* triclinic C$_{18}$H$_{34}$B$_2$FeN$_2$ (#2): r2SCAN+rVV10 E above hull 188 meV atom⁻¹, cohesive energy 4.41 eV/atom, ρ 1.29 g/cm³
* monoclinic LaAg$_3$Ga$_2$ (#12): r2SCAN meta-GGA reflectance at 450 nm 48 %, reflectance at 550 nm 59 %, reflectance at 633 nm 60 %, reflectance at 650 nm 60 %
* PbI$_2$(0001) (P6$_3$mc) [4H polytype] covered by WSe$_2$(0001) (P6$_3$/mmc): r2SCAN+rVV10 ideal work of separation 0.210 J/m², shortest nearest-neighbor distance across the interface 3.75 angstrom, interface dipole potential 0.0487 eV
* tetragonal CsRbGeCl$_4$ (#107): r2SCAN+rVV10 principal component of the electric field gradient at the cesium site -0.21 ×10²¹ V/m², EFG asymmetry (Cs) 0.00, unsigned quadrupole coupling constant (QCC) of Cs 0.018 MHz, Cs NQR frequency ν$_{NQR}$ (highest line) 0.004 MHz, principal component of the electric field gradient at the rubidium site -2.13 ×10²¹ V/m², EFG asymmetry (Rb) 0.00
* rhombohedral In$_3$Al$_4$P$_4$As$_3$ (#160): r2SCAN+SOC (remark: doubtful: it includes the strain energy of another functional's geometry) formation energy per atom -0.52 eV/atom
* CdBeTe2 (I-42d): r2SCAN meta-GGA κ$_{ph}$,a (300 K, r2SCAN BTE) 6.74 W/(m K), b-axis lattice thermal conductivity at 300 K from the Boltzmann transport equation with r2SCAN 6.74 W/(m K), c-axis phonon thermal conductivity κ$_{ph}$ at T = 300 K (Boltzmann transport equation, r²SCAN meta-GGA) 5.84 W/(m K), thermal-conductivity-weighted median phonon mean free path at 300 K from r2SCAN BTE calculations 154.2 nm, isotropic average of the lattice thermal conductivity tensor at 300 K without isotopic disorder (phonon Boltzmann equation, r2SCAN meta-GGA) 6.62 W/(m K), four-phonon (4ph) share of scattering among the phonons responsible for heat transport at 300 K from the Peierls–Boltzmann equation in r2SCAN 12.0 %
* tetragonal Mo$_5$W$_4$Al (#123): SevenNet-l3i5 (machine-learned potential) (remark: without LO-TO splitting) highest optical phonon frequency at Γ 277 cm⁻¹
* Hf5TaCo6 (Immm): r2SCAN meta-GGA principal component of the electric field gradient at the tantalum site -1.87 ×10²¹ V/m², EFG asymmetry (Ta) 0.42, unsigned quadrupole coupling constant (QCC) of Ta 143 MHz, Ta NQR frequency ν$_{NQR}$ (highest line) 30.1 MHz
* monoclinic Y$_2$SnTe$_4$ (#12), electron carriers: r2SCAN + SOC (remark: The undoped crystal's own electrons and holes change the coefficient by 10 μV/K or more up to 10¹⁸ per cm³ at 600 K and up to 10¹⁹ at 900 K, and the second set's often at heavier doping and lower temperature too. Those values hang on the gap, and on giving electrons and holes the same relaxation time. r2SCAN usually makes a gap too narrow. HSE06 gives these bands a gap of 0.77 eV) S at carrier concentration 1e+18 cm⁻³ and T = 900 K -203 μV/K, S at carrier concentration 1e+19 cm⁻³ and T = 900 K -391 μV/K, S at carrier concentration 1e+20 cm⁻³ and T = 900 K -258 μV/K, S at carrier concentration 1e+21 cm⁻³ and T = 900 K -90 μV/K
* cubic PdGaSb (#216): HSE06 hybrid DFT calculated E$_g$^SOC 0.00 eV
* TiO$_2$(112) (I4$_1$/amd) covered by Ni(100) (Fm$\bar{3}$m): r2SCAN+rVV10 shortest nearest-neighbor distance across the interface 1.90 angstrom, interface dipole potential -0.34 eV
* HgZn(SCN)4 (I-4): r2SCAN meta-GGA mean Bader effective charge Q$_B$ of Hg 0.64 e, mean Bader effective charge Q$_B$ of Zn 1.40 e, mean Bader effective charge Q$_B$ of C 0.61 e, mean Bader effective charge Q$_B$ of N -1.41 e, mean Bader effective charge Q$_B$ of S 0.29 e
* orthorhombic TbPtAl (#62): r2SCAN meta-GGA mean Bader basin volume V$_{Bader}$ of Tb 16.7 Å^3, mean Bader basin volume V$_{Bader}$ of Pt 32.9 Å^3, mean Bader basin volume V$_{Bader}$ of Al 9.4 Å^3
* cubic FeCoRuGa (#216): r2SCAN meta-GGA μ$_{0M}$ 1.12 T, degree of spin polarisation at the Fermi energy -48 %
* (001) monoclinic La$_3$AsO$_3$ surface (#12), top layer O, then La: r2SCAN meta-GGA surface energy γ 0.77 J/m²
* tetragonal Sc$_2$FePt (#123): r2SCAN meta-GGA optical dielectric constant (real part, 633 nm) -3.4, dielectric loss factor ε″ at 633 nm wavelength 14